Calculated properties

K2CeBr4Cl2 (space group C2/m)
functional: r2SCAN+rVV10
energy separation ΔE to the next valence band: 0.14 eV

Rb2(N3)Br (space group P4/mbm)
functional: r2SCAN+rVV10
energy separation ΔE to the next valence band: 0.34 eV